Calculated properties

GGA-PBEsol gives orthorhombic Al3BSb4 (Pmm2) a cell volume (8 atoms) of 209.6 Å³.
MACE-MPA-0 (machine-learned potential) predicts that NiSe2 (Pa-3) has a cell volume (12 atoms) of 208.0 Å³ and a volume per atom of 17.34 Å³.
r2SCAN+rVV10 gives Pb3TiO6 (Cmc21) a cell volume of 608.4 Å³ and a number of formula units Z of 4.
GGA-PBEsol gives rhombohedral Pd4GeSi3 (R3) a cell volume (hexagonal axes) of 344.8 Å³ and a number of formula units Z of 3.